DFT results

Task: estimate the r²SCAN+rVV10 result for Sb4 Sn1 Te7 (P-3m1).
Answer: rms displacement along one axis at 298 K (Sn) 0.119 Å, rms displacement along one axis at 298 K (Sb) 0.126 Å and rms displacement along one axis at 298 K (Te) 0.106 Å

Task: estimate the r2SCAN meta-GGA result for Ca3 O9 Si2 Zr1 (P21/c).
Answer: rms displacement along one axis at 298 K (Ca) 0.085 Å, rms displacement along one axis at 298 K (Zr) 0.066 Å, rms displacement along one axis at 298 K (Si) 0.067 Å and rms displacement along one axis at 298 K (O) 0.095 Å

Q: What does r2SCAN meta-GGA give for tetragonal TiSnO3?
A: The rms displacement along one axis at 298 K (Ti) is 0.072 Å, the rms displacement along one axis at 298 K (Sn) is 0.104 Å and the rms displacement along one axis at 298 K (O) is 0.103 Å.

Q: What does r²SCAN+U give for MgNi2F6 (P-31m)?
A: The rms displacement along one axis at 298 K (Mg) is 0.076 Å, the rms displacement along one axis at 298 K (Ni) is 0.074 Å and the rms displacement along one axis at 298 K (F) is 0.090 Å.

Q: What does r²SCAN+U+rVV10 give for I6 Pa1 Ti1 (P-31m)?
A: The rms displacement along one axis at 298 K (Pa) is 0.143 Å, the rms displacement along one axis at 298 K (Ti) is 0.147 Å and the rms displacement along one axis at 298 K (I) is 0.170 Å.

Task: estimate the r²SCAN+U result for Ca2NbMoO6 (P21/c).
Answer: rms displacement along one axis at 298 K (Ca) 0.084 Å, rms displacement along one axis at 298 K (Nb) 0.055 Å, rms displacement along one axis at 298 K (Mo) 0.053 Å and rms displacement along one axis at 298 K (O) 0.081 Å

Q: What does r2SCAN meta-GGA give for Ir1 O6 Te1 Zn1 (P-31c)?
A: The rms displacement along one axis at 298 K (Zn) is 0.088 Å, the rms displacement along one axis at 298 K (Ir) is 0.057 Å, the rms displacement along one axis at 298 K (Te) is 0.059 Å and the rms displacement along one axis at 298 K (O) is 0.076 Å.

Q: What does r2SCAN meta-GGA give for Bi2 Mg1 O6 Pd1 (P21/c)?
A: The rms displacement along one axis at 298 K (Bi) is 0.076 Å, the rms displacement along one axis at 298 K (Mg) is 0.076 Å, the rms displacement along one axis at 298 K (Pd) is 0.056 Å and the rms displacement along one axis at 298 K (O) is 0.083 Å.

Task: estimate the r2SCAN meta-GGA result for CaMgPt (Pnma).
Answer: rms displacement along one axis at 298 K (Ca) 0.099 Å, rms displacement along one axis at 298 K (Mg) 0.099 Å and rms displacement along one axis at 298 K (Pt) 0.094 Å

Task: estimate the r2SCAN meta-GGA result for C40 TaSi2.
Answer: rms displacement along one axis at 298 K (Ta) 0.048 Å and rms displacement along one axis at 298 K (Si) 0.063 Å

Task: estimate the r2SCAN meta-GGA result for Al1 Mn1 S7 Y3 (P63).
Answer: rms displacement along one axis at 298 K (Y) 0.092 Å, rms displacement along one axis at 298 K (Mn) 0.098 Å, rms displacement along one axis at 298 K (Al) 0.087 Å and rms displacement along one axis at 298 K (S) 0.089 Å

Task: estimate the r2SCAN meta-GGA result for In1 N1 Ti3 (Cmcm).
Answer: rms displacement along one axis at 298 K (Ti) 0.067 Å, rms displacement along one axis at 298 K (In) 0.071 Å and rms displacement along one axis at 298 K (N) 0.068 Å

Task: estimate the r²SCAN+U result for As1 Co1 O6 Rh1 (P-31c).
Answer: rms displacement along one axis at 298 K (Co) 0.069 Å, rms displacement along one axis at 298 K (Rh) 0.052 Å, rms displacement along one axis at 298 K (As) 0.057 Å and rms displacement along one axis at 298 K (O) 0.069 Å

Q: What does r2SCAN meta-GGA give for SrZn(OH)4·H2O (P-1)?
A: The rms displacement along one axis at 298 K (Sr) is 0.118 Å, the rms displacement along one axis at 298 K (Zn) is 0.123 Å, the rms displacement along one axis at 298 K (O) is 0.134 Å and the rms displacement along one axis at 298 K (H) is 0.190 Å.

Task: estimate the r2SCAN meta-GGA result for Ag2 F5 Pd1 (C2/c).
Answer: rms displacement along one axis at 298 K (Ag) 0.133 Å, rms displacement along one axis at 298 K (Pd) 0.100 Å and rms displacement along one axis at 298 K (F) 0.152 Å

Task: estimate the r2SCAN meta-GGA result for Ca1 Ge2 O10 Sr1 Ti2 (P21).
Answer: rms displacement along one axis at 298 K (Sr) 0.096 Å, rms displacement along one axis at 298 K (Ca) 0.093 Å, rms displacement along one axis at 298 K (Ti) 0.069 Å, rms displacement along one axis at 298 K (Ge) 0.064 Å and rms displacement along one axis at 298 K (O) 0.086 Å